Crystal & Space group & System & Method & Remark & Emission width at 300 K (electron capture at charge 0) [eV] \\
\hline
SrS$_3$ & Aea2, no. 41 & $\mathrm{N_{S}}$, Wyckoff site 8b, x = 0.14, y = 0.17, z = 0.64 & r2SCAN+rVV10 with HSE06 band edges & further charges may be stable & 0.40 \\